We ran r2SCAN+rVV10 on monoclinic Cu2HgSnTe2S2 (C2) and found that its field gradient Vzz (Cu) is -2.77 ×10²¹ V/m², its field gradient's asymmetry (Cu) is 0.57, its quadrupole coupling size (Cu) is 14.7 MHz, its highest NQR line (Cu) is 7.76 MHz, its field gradient Vzz (Sn) is -4.04 ×10²¹ V/m² and its field gradient's asymmetry (Sn) is 0.16.